DFT results

r2SCAN gives Y8As4P3S in R-3m an elastic constant (C11) of 165 GPa, an elastic constant (C12) of 41.9 GPa, an elastic constant (C13) of 54.4 GPa, an elastic constant (C33) of 153 GPa, an elastic constant (C44) of 74.6 GPa and an elastic constant (C14) of -17.3 GPa.
r2SCAN predicts that YCu2Zn2 in I4/mmm has an elastic constant (C11) of 122 GPa, an elastic constant (C12) of 72.5 GPa, an elastic constant (C13) of 90.1 GPa, an elastic constant (C33) of 128 GPa, an elastic constant (C44) of 39.3 GPa and an elastic constant (C66) of 38.7 GPa.
r2SCAN+U+rVV10 predicts that FeOF3 in P-1 has an elastic constant (C44) of 2.7 GPa, an elastic constant (C55) of 7.5 GPa, an elastic constant (C66) of 22.6 GPa, an elastic constant (C14) of -0.9 GPa, an elastic constant (C15) of 0.0 GPa and an elastic constant (C16) of 0.0 GPa.
r2SCAN gives Ti2Ni3 in Cmcm an elastic constant (C44) of 27.1 GPa, an elastic constant (C55) of 65.0 GPa and an elastic constant (C66) of 52.1 GPa.
r2SCAN+rVV10 gives AlCl3 in C2/m an elastic constant (C11) of 81.6 GPa, an elastic constant (C12) of 24.2 GPa, an elastic constant (C13) of 4.2 GPa, an elastic constant (C22) of 82.8 GPa, an elastic constant (C23) of 3.7 GPa and an elastic constant (C33) of 27.5 GPa.
r2SCAN predicts that HfIrAl in Pnma has an elastic constant (C11) of 236 GPa, an elastic constant (C12) of 141 GPa, an elastic constant (C13) of 138 GPa, an elastic constant (C22) of 272 GPa, an elastic constant (C23) of 136 GPa and an elastic constant (C33) of 264 GPa.
r2SCAN gives Y2NiRuGa4 in Amm2 an elastic constant (C11) of 139 GPa, an elastic constant (C12) of 113 GPa, an elastic constant (C13) of 58.1 GPa, an elastic constant (C22) of 175 GPa, an elastic constant (C23) of 76.7 GPa and an elastic constant (C33) of 121 GPa.
r2SCAN predicts that Ag7NbS6 in Pc has an elastic constant (C11) of 38.3 GPa, an elastic constant (C12) of 24.2 GPa, an elastic constant (C13) of 22.5 GPa, an elastic constant (C22) of 53.0 GPa, an elastic constant (C23) of 19.6 GPa and an elastic constant (C33) of 38.2 GPa.
r2SCAN gives LaRe2Si2 in Imma an elastic constant (C11) of 294 GPa, an elastic constant (C12) of 86.1 GPa, an elastic constant (C13) of 90.0 GPa, an elastic constant (C22) of 303 GPa, an elastic constant (C23) of 86.0 GPa and an elastic constant (C33) of 231 GPa.
r2SCAN predicts that Sc3CuN in Imma has an elastic constant (C44) of 61.1 GPa, an elastic constant (C55) of 64.8 GPa and an elastic constant (C66) of 80.5 GPa.
r2SCAN+U+rVV10 gives MnSeO4·5H2O in P-1 an elastic constant (C11) of 63.3 GPa, an elastic constant (C12) of 33.8 GPa, an elastic constant (C13) of 24.5 GPa, an elastic constant (C22) of 60.9 GPa, an elastic constant (C23) of 22.1 GPa and an elastic constant (C33) of 46.8 GPa.
r2SCAN gives GdMoO4Br in P-1 an elastic constant (C45) of 1.6 GPa, an elastic constant (C46) of 3.4 GPa and an elastic constant (C56) of 0.8 GPa.
r2SCAN gives Y6CO2N3 in C2/m an elastic constant (C11) of 313 GPa, an elastic constant (C12) of 80.7 GPa, an elastic constant (C13) of 81.1 GPa, an elastic constant (C22) of 315 GPa, an elastic constant (C23) of 82.1 GPa and an elastic constant (C33) of 315 GPa.
r2SCAN predicts that BaGaSn2 in P21/m has an elastic constant (C11) of 51.3 GPa, an elastic constant (C12) of 40.5 GPa, an elastic constant (C13) of 19.9 GPa, an elastic constant (C22) of 60.4 GPa, an elastic constant (C23) of 36.1 GPa and an elastic constant (C33) of 76.9 GPa.
r2SCAN+rVV10 predicts that C12H8BrFO in Cc has an elastic constant (C44) of 1.7 GPa, an elastic constant (C55) of 2.4 GPa, an elastic constant (C66) of 7.1 GPa, an elastic constant (C15) of -1.7 GPa, an elastic constant (C25) of -1.3 GPa and an elastic constant (C35) of 0.0 GPa.
r2SCAN+U and HSE06 predicts that MnFe3Te4 in Cm has an elastic constant (C46) of 0.0 GPa.
r2SCAN predicts that TeOF2 in P21 has an elastic constant (C11) of 39.5 GPa, an elastic constant (C12) of 15.7 GPa, an elastic constant (C13) of 12.4 GPa, an elastic constant (C22) of 27.1 GPa, an elastic constant (C23) of 14.8 GPa and an elastic constant (C33) of 41.4 GPa.
r2SCAN+U and HSE06 gives FeScIn2O6 in R3 an elastic constant (C15) of 5.2 GPa.
r2SCAN gives SrPtZn2Al in Imm2 an elastic constant (C44) of 38.9 GPa, an elastic constant (C55) of 35.7 GPa and an elastic constant (C66) of 18.0 GPa.
r2SCAN predicts that Fe3Co4Si in I4/mmm has an elastic constant (C11) of 391 GPa, an elastic constant (C12) of 82.9 GPa, an elastic constant (C13) of 152 GPa, an elastic constant (C33) of 325 GPa, an elastic constant (C44) of 156 GPa and an elastic constant (C66) of 82.3 GPa.
r2SCAN gives copper titanate in P-1 an elastic constant (C24) of 44.2 GPa, an elastic constant (C25) of -7.3 GPa, an elastic constant (C26) of 31.2 GPa, an elastic constant (C34) of 59.8 GPa, an elastic constant (C35) of -36.0 GPa and an elastic constant (C36) of 26.1 GPa.
r2SCAN gives Ca3GeN3 in R-3 an elastic constant (C11) of 165 GPa, an elastic constant (C12) of 43.3 GPa, an elastic constant (C13) of 46.9 GPa, an elastic constant (C33) of 137 GPa, an elastic constant (C44) of 56.7 GPa and an elastic constant (C14) of -4.6 GPa.
r2SCAN gives Sc2SiAs in Cmcm an elastic constant (C44) of 39.0 GPa, an elastic constant (C55) of 100 GPa and an elastic constant (C66) of 54.5 GPa.
r2SCAN+rVV10 predicts that Ba(O2)F3 in P-1 has an elastic constant (C44) of 3.1 GPa, an elastic constant (C55) of 7.5 GPa, an elastic constant (C66) of 22.7 GPa, an elastic constant (C14) of 1.6 GPa, an elastic constant (C15) of 0.3 GPa and an elastic constant (C16) of -1.8 GPa.
r2SCAN gives AgPd2AuO4 in P2/m an elastic constant (C44) of 15.6 GPa, an elastic constant (C55) of 49.8 GPa, an elastic constant (C66) of 50.9 GPa, an elastic constant (C15) of 29.2 GPa, an elastic constant (C25) of 27.5 GPa and an elastic constant (C35) of 23.6 GPa.
r2SCAN predicts that Y3Fe2Sn4 in P-1 has an elastic constant (C11) of 130 GPa, an elastic constant (C12) of 69.0 GPa, an elastic constant (C13) of 35.1 GPa, an elastic constant (C22) of 103 GPa, an elastic constant (C23) of 34.1 GPa and an elastic constant (C33) of 160 GPa.
r2SCAN predicts that Zr in R-3m has an elastic constant (C11) of 143 GPa, an elastic constant (C12) of 71.4 GPa, an elastic constant (C13) of 59.9 GPa, an elastic constant (C33) of 167 GPa, an elastic constant (C44) of 28.7 GPa and an elastic constant (C14) of 1.6 GPa.
r2SCAN gives La2MgAg2 in P4/mbm an elastic constant (C11) of 63.0 GPa, an elastic constant (C12) of 42.9 GPa, an elastic constant (C13) of 47.9 GPa, an elastic constant (C33) of 63.9 GPa, an elastic constant (C44) of 21.5 GPa and an elastic constant (C66) of 18.5 GPa.
r2SCAN predicts that Sc2Pd3Si in P63/mmc has an elastic constant (C11) of 258 GPa, an elastic constant (C12) of 88.8 GPa, an elastic constant (C13) of 92.1 GPa, an elastic constant (C33) of 270 GPa and an elastic constant (C44) of 38.9 GPa.
r2SCAN gives Mg8PtAg2 in C2/m an elastic constant (C46) of 2.3 GPa.
r2SCAN gives pyrochlore samarium stannate an elastic constant (C11) of 318 GPa, an elastic constant (C12) of 119 GPa and an elastic constant (C44) of 98.1 GPa.
r2SCAN predicts that CrN in F-43m has an elastic constant (C11) of 319 GPa, an elastic constant (C12) of 173 GPa and an elastic constant (C44) of 116 GPa.